Calculated properties

Formula  Space group  System  Method  Remark  Result
triclinic BaCu(SeO4)2  No. 2  -  r2SCAN+U  -  mean Ba Bader volume 24.3 Å^3; mean Cu Bader volume 9.1 Å^3; mean Se Bader volume 8.2 Å^3; mean O Bader volume 14.5 Å^3
half-Heusler MgCuBi  -  -  r2SCAN  -  N(E_F) 0.15 per eV per atom
D88 Ti5Si3(10-10)/orthorhombic Ca2Si(011) interface  -  -  r2SCAN+rVV10  this method failed a lab check: work of separation  interface separation energy 2.21 J m⁻²
rhombohedral HgZn4SeTe4  No. 160  -  PET-OMAD-S+D3(BJ) (machine-learned potential)  -  lowest zone-centre optic mode frequency (negative when imaginary) 16.19 cm⁻¹
VSi2 on InGaP2(110)  -  -  r2SCAN with HSE06 band edges  this method failed a lab check: a barrier's change between two contacts on one III–V crystal; this method failed a lab check: a barrier's change between two nitrides or other such compounds on Si or Ge  electron Schottky barrier 0.72 eV; hole Schottky barrier 1.01 eV
monoclinic V3MnIr6  No. 11  193Ir Mössbauer effect  r2SCAN  -  mean isomer shift δ with respect to metallic iridium 0.92 mm/s
tetragonal CuGa3P2Se2  No. 115  -  r2SCAN  signs depend on the cell's orientation  piezoelectric charge coefficient d15 -1.2 pC/N; piezoelectric charge coefficient d31 -0.6 pC/N
tetragonal Hf3TaNi12  No. 123  -  r2SCAN  -  CIELAB lightness L* 83; CIELAB a* -2; CIELAB b* 2; chroma C* 3